Computed values

According to r²SCAN+rVV10, GaSnTaS5 in P1, #1 has a total magnetic moment of 0.00 μB per formula unit. At the r2SCAN level, LiTiON in Pmmn, #59 shows a net magnetic moment of 0.00 μB per formula unit. According to r²SCAN+rVV10, Cd5TeSe4 in Imm2, #44 has a net moment of 0.00 μB/formula unit. According to r2SCAN, SrLu2O4 in Cmcm, #63 has a magnetic moment of 0.00 μB per formula unit.